trigonal Zn2Cu2Ca3P4 (P-3m1), absolute temperature 600 K; r2SCAN meta-GGA; lattice thermal conductivity κ_L of an individual 100 nm crystallite along the a axis: 2.7 W/(m K); lattice thermal conductivity along the b axis within a single 100 nm grain: 2.7 W/(m K); intragrain lattice thermal conductivity along c for a grain size of 100 nm: 1.3 W/(m K)
tetragonal Al4Pd5Y (P4/mmm), +0.75% strain applied along the [100] axis; HSE06 hybrid DFT (remark: doubtful: differences from other cells or methods may come from unequal k-meshes, smearings or other settings); strain energy: 0.156 meV/atom; applied uniaxial stress (σ > 0 for tension): 0.292 GPa
orthorhombic SnCaSr (Pnma), point defect B_Sn; r²SCAN with HSE06 band edges; unpaired electron count at charge 0: 1; unpaired electron count at charge -1: 0.00
orthorhombic In3Ti3Hf2 (Immm); r2SCAN meta-GGA; Hf 5d PDOS at E_F (states/eV/Hf atom): 0.66; Ti 3d PDOS at E_F (states/eV/Ti atom): 0.69; In 5s PDOS at E_F (states/eV/In atom): 0.013; In 5p PDOS at E_F (states/eV/In atom): 0.13
3C-SiC (F-43m), P on Si's site next to a vacancy of Si; HSE06 hybrid DFT (remark: P_Si–v_Si can rearrange into a lower defect; v_Si can rearrange into a lower defect); pairing energy (P_Si (q = +1) + V_Si (q = -1) ⇌ (P_Si–V_Si) (q = 0), positive means attraction): 0.59 eV; pairing energy (P_Si (q = +1) + V_Si (q = -1) + e⁻ ⇌ (P_Si–V_Si) (q = -1), positive means attraction): 0.90 eV
CsMgVBr6 (C2); r²SCAN+U+rVV10; Cs 5p electron count per atom (filled states): 6.0; barycentre of the filled part of the Cs 5p band referenced to the valence band edge E_v: -7.07 eV; V 3d electron count per atom (filled states): 3.4; barycentre of the filled part of the V 3d band referenced to the valence band edge E_v: -1.59 eV; Br 4p electron count per atom (filled states): 5.6; barycentre of the filled part of the Br 4p band referenced to the valence band edge E_v: -1.80 eV
alpha-NiS (P63/mmc); r2SCAN meta-GGA; cohesive energy per atom: 4.27 eV atom⁻¹ [experimental value: NiS (millerite, R3m): cohesive energy = 4.12 eV per atom]
monoclinic ordered ScGa0.5Al0.5O3 (P21/c), point defect Cl_O; the study of a defect in HSE06 (with r²SCAN's lattice and size correction); HSE06 acceptor ionisation energy of the defect, measured from the top of the valence band: 6.27 eV; distance of the deepest charge transition level from the closer band edge, calculated with HSE06: 0.72 eV; ionisation energy of the Cl donor (E_CBM − E_D) from HSE06: 0.72 eV
rhombohedral Sn2SrAs2 (R-3m); r²SCAN+rVV10; occupied As 4p band center relative to the Fermi level: -3.34 eV
orthorhombic BiAu3Ca2 (Pmm2); r2SCAN meta-GGA; ε_2^inter(0.5 eV): 12; ε_2^inter(0.75 eV): 11; ε_2^inter(1 eV): 9.7; ε_2^inter(1.25 eV): 14; ε_2^inter(1.5 eV): 13; ε_2^inter(2 eV): 11
irarsite (IrAsS) (P213), temperature: 300; r²SCAN+rVV10; κ_L along c at 300 K (r2SCAN-BTE): 39.17 W/(m K)
tetragonal SnTl2CdPo4 (I-42m); r²SCAN+rVV10; bulk-to-shear modulus ratio: 1.92; longitudinal sound velocity v_L: 2.23 km/s; transverse speed of sound: 1.24 km/s; average sound speed v_avg: 1.38 km/s; Debye temperature (Θ_D): 126 K; minimal lattice thermal conductivity (k_min): 0.25 W/(m K)
tetragonal Sn2Ni2Sr (P4/nmm); r2SCAN meta-GGA; Sr 4d PDOS at E_F (states/eV/Sr atom): 0.45; Ni 3d PDOS at E_F (states/eV/Ni atom): 0.59; Sn 5s PDOS at E_F (states/eV/Sn atom): 0.037; Sn 5p PDOS at E_F (states/eV/Sn atom): 0.46
monoclinic Be2AgKF6 (C2/c); r²SCAN + spin-orbit coupling; VB spin splitting: 0.00 meV; α (VB spin splitting): 0.00 eV Å; spin-splitting energy ΔE (CB): 0.00 meV; spin-splitting parameter α of the conduction band: 0.00 eV Å
orthorhombic Co2PO5H (Pnnm); r²SCAN+U; shear elastic modulus: 40.6 GPa; tensile modulus: 106 GPa; Poisson's ratio σ: 0.31; mass per unit volume: 3.77 g/cm3; bulk modulus B: 90.2 GPa; universal anisotropy: 0.61
orthorhombic Ni3Rh2 (Immm), (100) biaxial strain, ε_∥ = -1.5%, ε_⊥ = 0; GGA-PBEsol; D(E) averaged from about 0.2 eV below to about 0.2 eV above E_F: 1.831 states/eV per atom; maximum spin magnetic moment on a single atom: 0.000 μB; strain energy: 8.077 meV/atom; average in-plane stress (tensile positive): -8.502 GPa
MgNiO2 (I41/amd), (001) surface; r²SCAN+U; E_vac − E_VBM: 5.08 eV
tetragonal Ta2CaK2O7 (I4/mmm); r2SCAN meta-GGA; ⟨V_Bader⟩(K): 19.0 Å3; ⟨V_Bader⟩(Ca): 12.4 Å3; ⟨V_Bader⟩(Ta): 8.9 Å3; ⟨V_Bader⟩(O): 14.5 Å3
Sr8Te5Se (C2/m); r2SCAN meta-GGA; mass per unit volume: 4.173 g/cm3; mean NN distance: 3.278 Å; unit-cell parameter a: 30.49 Å; lattice constant b: 4.631 Å; c lattice constant: 8.023 Å; interaxial angle β in the conventional cell: 95.02 degrees
trigonal Ga2Pd2YLa (P-3m1); r2SCAN meta-GGA; spectral position of the reflectivity minimum: 450 nm; dip reflectance: 36 %
orthorhombic ZrPaFrTe5 (Pmma); r²SCAN+rVV10; Pa 6d PDOS at E_F (states/eV/Pa atom): 0.056; Pa 5f PDOS at E_F (states/eV/Pa atom): 0.77; Zr 4d PDOS at E_F (states/eV/Zr atom): 0.22; Te 5s PDOS at E_F (states/eV/Te atom): 0.004; Te 5p PDOS at E_F (states/eV/Te atom): 0.082
monoclinic Al2Pd8Sb (C2/m); r2SCAN meta-GGA; elastic stiffness C46: 4.3 GPa
Zn15SnO16 (Cm); B3LYP; net spin moment: 0.00 Bohr magnetons per atom
cubic Fe5Hf (F-43m), (001) biaxial strain, ε = -2%; PET-OMat-S (machine-learned potential); strain energy: 8.125 meV/atom; average in-plane stress (tensile positive): -5.145 GPa